crystal	symmetry	system	theory	remark	result
Ga<sub>9</sub>Ni<sub>2</sub>Sc<sub>3</sub>	Immm, No. 71	-	DFT-r2SCAN	metallic, and in good metals electrons carry most of the heat	ratio of bulk to shear moduli (K/G) 1.64; v<sub>l</sub> 5.21 km/s; transverse sound velocity 3.03 km/s; mean sound velocity v<sub>m</sub> 3.36 km/s; Debye temperature θ<sub>D</sub> 397 K; minimum lattice thermal conductivity κ<sub>min</sub> 0.99 W/m-K
In<sub>2</sub>CaI<sub>2</sub>Br<sub>2</sub>	C2/m, No. 12	-	r2SCAN+rVV10	-	conduction-band effective mass along b 0.37 m₀; electron effective mass in a direction tilted 11 degrees from the c axis 0.51 m₀; conduction-band effective mass 11° off the bc-plane normal 1.2 m₀
W<sub>3</sub>Ce<sub>2</sub>O<sub>12</sub>	C2/c, No. 15	-	r2SCAN+U	-	modulus of the Ce atomic spin moment with SO coupling 0.93 μ_B; net μ<sub>spin</sub> (SOC) 1.98 μB per formula unit
CuNiLaNaAs<sub>2</sub>	P-6m2, No. 187	-0.8% biaxial strain parallel to (0001)	DFT-r2SCAN	-	ε<sub>⊥</sub> (normal to the (0001) plane) 0.676 %
Ti3Al5	Pmmm	-	DFT-HSE06	-	formation energy -0.46 eV atom⁻¹
CdRbCl<sub>3</sub>	Pnma, No. 62	rubidium antisite on the cadmium site (RbCd)	r2SCAN+rVV10 with HSE06 band edges	further charges may be stable	(0/-) thermodynamic transition level above the valence band edge 1.78 eV; (0/-) thermodynamic transition level below the conduction band edge 3.33 eV
CdLiPSe<sub>4</sub>	I-4, No. 82	-	r2SCAN+rVV10	-	V/N 26.4 Å3/atom
Rb2Tl2PbCl6	C2/m	-	r2SCAN shifted to the HSE06 gap + SOC	-	long-wavelength refractive index 1.87; electronic part of the relative permittivity (ε<sub>el</sub>) 3.48; n(589 nm) 1.94; double refraction at long wavelengths 0.038; optical birefringence at 589 nm 0.056; Abbe's number 16
CuBiNa<sub>2</sub>F<sub>8</sub>	P-1, No. 2	-	r2SCAN+U	-	modulus of the Cu atomic spin moment with SO coupling 0.75 μ_B
ThSrBr<sub>6</sub>	Pmma, No. 51	-	DFT-HSE06	-	theoretical minimum direct energy gap 3.81 eV
Li6FeV3(PO4)6	P1	-	r2SCAN+U	-	number of electrons in occupied 3d states per Fe atom 5.6; barycentre of the filled part of the Fe 3d band referenced to the valence band edge E<sub>v</sub> -7.40 eV; number of electrons in occupied 3d states per V atom 3.0; barycentre of the filled part of the V 3d band referenced to the valence band edge E<sub>v</sub> -2.38 eV; number of electrons in occupied 3p states per P atom 1.0; barycentre of the filled part of the P 3p band referenced to the valence band edge E<sub>v</sub> -6.79 eV
Ti<sub>2</sub>Ca<sub>3</sub>Si<sub>4</sub>O<sub>14</sub>	C2/c, No. 15	-	r2SCAN+U	-	V/N 11.9 Å3/atom
AlWO4	C2/m	-	r2SCAN+U	-	largest ω<sub>LO</sub> among the polar modes 900 cm⁻¹
NbSnF<sub>6</sub>	C2/m, No. 12	-	r2SCAN shifted to the HSE06 gap	-	refractive index at 589 nm at 27° to the c axis 1.63; n<sub>b</sub>(589 nm) 1.66; index of refraction at 589 nm along a principal axis tilted 57° from a 1.68
TiTa3B8	P6/mmm	-	r2SCAN, Reuss's bound at 300 K	-	Reuss bulk modulus K<sub>R</sub> at 300 K (r2SCAN) 287.2 GPa
D022 Al<sub>3</sub>Nb	-	Nb 3d level, reference: niobium, in space group 229	DFT-r2SCAN	-	binding energy relative to the Fermi level 202.80 eV; shift in binding energy 0.50 eV; core-level binding energy shift due to initial-state effects 0.36 eV; core-hole screening contribution to the binding energy shift 0.14 eV
ordered Ta<sub>0.75</sub>Nb<sub>0.25</sub>W	Pmmm, No. 47	scandium substituting for niobium (ScNb), sublattice concentration 1/4	DFT-PBEsol	-	average DOS within approximately ±0.4 eV of the Fermi level 0.802 states/eV per atom
body-centered cubic Ra (110)/hexagonal TaB<sub>2</sub> (10-11) interface	-	-	r2SCAN+rVV10	-	W<sub>sep</sub> 1.62 J/m^2; minimum distance across the interface d<sub>min</sub> 2.88 Å; interfacial contact potential -2.15 eV
Sn<sub>2</sub>La<sub>2</sub>O<sub>7</sub> pyrochlore	-	-	DFT-r2SCAN	-	r2SCAN-BTE κ<sub>l</sub> ∥ a at 300 K 7.44 W/m-K; BTE-calculated b-direction phonon thermal conductivity κ<sub>ph</sub> at 300 K in r2SCAN 7.44 W/m-K; lattice thermal conductivity κ<sub>L</sub> in the c direction at 300 K from the phonon BTE with the r2SCAN functional 7.44 W/m-K; Λ at κ<sub>cum</sub>/κ<sub>L</sub> = 0.5 (r2SCAN phonon BTE, 300 K) 118.1 nm; κ<sub>L</sub> (avg., isotopically pure, 300 K, r2SCAN-BTE) 7.47 W/m-K; proportion of heat-carrying phonon scattering due to four-phonon interactions in an r2SCAN BTE calculation at 300 K 5.0 %
ZnBa<sub>3</sub>Sb<sub>2</sub>O<sub>9</sub>	P6<sub>3</sub>/mmc, No. 194	-	DFT-r2SCAN	-	thermal expansion coefficient along the a axis at 300 K 14.9 ppm/°C; b-axis CTE at 300 K 14.9 ppm/°C; α<sub>c</sub>(300 K) 9.0 ppm/°C
IrCoHfMg	F-43m, No. 216	-	DFT-r2SCAN	-	unscreened free-carrier plasma energy ħω_p 3.75 eV; lowest plasmon energy ħω_pl 14.92 eV; solar absorptance α<sub>s</sub> (opaque) 48 %; daylight transmission at 10 nm thickness 24 %; ⟨ε<sub>2</sub>^inter⟩ (800–2500 nm) 27
ordered Na<sub>0.5</sub>Li<sub>0.5</sub>CuF<sub>4</sub>	I422, No. 97	-	DFT-r2SCAN	-	Li quadrupolar coupling constant C<sub>Q</sub> (absolute value) 0.020 MHz; frequency of the uppermost Li NQR line 0.010 MHz; electric field gradient (EFG) V<sub>zz</sub> at copper nuclei -24.3 ×10²¹ V/m²; quadrupole asymmetry parameter for copper 0.03; Cu quadrupolar coupling constant C<sub>Q</sub> (absolute value) 129 MHz; frequency of the uppermost Cu NQR line 64.5 MHz
ZnCu<sub>2</sub>Pd<sub>3</sub>	P-3m1, No. 164	-	DFT-r2SCAN	-	unscreened free-carrier plasma energy ħω_p 5.52 eV; lowest principal unscreened plasma frequency 5.46 eV; −Re(ε)/Im(ε) at a wavelength of 633 nm 0.45; solar absorptance α<sub>s</sub> (opaque) 36 %; daylight transmission at 10 nm thickness 25 %; hyperbolic spectral bandwidth Δ(ħω) 0.00 eV
Zn<sub>15</sub>Ni<sub>2</sub>La<sub>2</sub>	R-3m, No. 166	-	DFT-r2SCAN	-	lightness (L*) 84; colour parameter a* -1; CIE 1976 b* coordinate 3; metric chroma C*<sub>ab</sub> 4